r2SCAN predicts that orthorhombic Y2TiO5 has an enthalpy of formation of -3.7 eV atom⁻¹. PBEsol predicts that rhombohedral Al4C3 (under +3.6% shear between [1-100] and [11-20]) (remark: doubtful) has a me* of 0.34 m_0. r2SCAN+U gives MnSb2O6 (space group P-31m) (at 300 K) a median heat-carrier speed in the most thermally conductive direction of 2.7 km s⁻¹ and a median phonon scattering time for heat-carrying modes in the direction of best heat conduction of 12 ps. r2SCAN predicts that Mg14ZrBi (space group P-6m2) has a volume-normalized absorption cross section of a small nanosphere in water (400–700 nm) of 10 μm²/μm³ and a volume-normalized absorption cross section of a small nanosphere in water (700–1350 nm) of 2.8 μm²/μm³.